According to r2SCAN with HSE06's shift, a-In0.58Sn0.28Mg0.14O1.57 (remark: a learned potential made the glass) has a n(633 nm) of 2.079.